{"compound": "W15O37N3", "space_group": "C2/m, No. 12", "method": "r2SCAN", "remark": "the magnetic order is undecided", "net moment [μB/formula unit]": 1.96}
{"compound": "InPd2Te3", "space_group": "R-3m, No. 166", "method": "r2SCAN", "net moment [μB/formula unit]": 0.00}
{"compound": "Mn2CoNi", "space_group": "Cmmm", "method": "r2SCAN", "remark": "another spin order may be lower", "net moment [μB/formula unit]": 9.24}
{"compound": "AlFeMn2", "space_group": "Fm-3m, No. 225", "method": "LDA", "remark": "not the ground state", "net moment [μB/formula unit]": 6.66}
{"compound": "Cd2KCsF6", "space_group": "Pmc21, No. 26", "method": "r²SCAN+rVV10", "net moment [μB/formula unit]": 0.00}
{"compound": "MoW2O7", "space_group": "P21, No. 4", "method": "r²SCAN+U+rVV10", "remark": "the magnetic order is undecided", "net moment [μB/formula unit]": 4.0}
{"compound": "ZnTiN2", "space_group": "P-4m2", "method": "r2SCAN", "net moment [μB/formula unit]": 0.00}
{"compound": "AuICl2", "space_group": "P3121, No. 152", "method": "r²SCAN+D4", "net moment [μB/formula unit]": 0.00}
{"compound": "VTiZrSe6", "space_group": "Cm, No. 8", "method": "LDA", "remark": "another spin order may be lower", "net moment [μB/formula unit]": 0.77}
{"compound": "LiSi5BO12", "space_group": "P21, No. 4", "method": "r²SCAN+rVV10", "net moment [μB/formula unit]": 0.00}
{"compound": "AlSc2Cs3F12", "space_group": "P-1, No. 2", "method": "r2SCAN", "net moment [μB/formula unit]": 0.00}
{"compound": "Ba2GeIr3O12", "space_group": "R-3m", "method": "r2SCAN", "net moment [μB/formula unit]": 0.00}
{"compound": "WMoSc2Mg2O8", "space_group": "C2/m, No. 12", "method": "vdW-DF2", "remark": "not the ground state; doubtful: the run may have ended in a false, metastable or unconverged electronic or spin state", "net moment [μB/formula unit]": 0.07}
{"compound": "AlTlTe2", "space_group": "I4/mcm, No. 140", "method": "r²SCAN+rVV10", "net moment [μB/formula unit]": 0.00}
{"compound": "Ir2Mn", "space_group": "Cm, No. 8", "method": "r2SCAN", "net moment [μB/formula unit]": 0.00}
{"compound": "Ni5LaH3", "space_group": "P6mm, No. 183", "method": "r2SCAN", "remark": "the magnetic order is undecided", "net moment [μB/formula unit]": 0.00}